- monoclinic BiScO<sub>4</sub> (P2/c): AFQMC on the volume (with the RPA's size correction) AFQMC bulk modulus 151 GPa, AFQMC equilibrium volume 12.38 Å^3/atom, relative change in cell volume on going from DFT to auxiliary-field QMC -1.9 %